DFT results

Cl6MgNaV (space group P-31c, #163) | r2SCAN+U | electron DOS mass mde 3.0 m₀ | NC (300 K) 1.3e+20 per cm³ | ΔE to next CB (same spin) 0.00 eV | separation between the spin-up and spin-down conduction band minima 1.24 eV | mh 6.0 m₀ | m*_DOS,h 6.6 m₀
AlO3Rh (space group P6_3/mmc, #194) | DFT (r2SCAN) | electron DOS mass mde 4.7 m₀ | NC (300 K) 2.5e+20 per cm³ | splitting between the lowest and second-lowest conduction bands 0.12 eV | mh 7.9 m₀ | m*_DOS,h 18 m₀ | NV (300 K) 1.8e+21 per cm³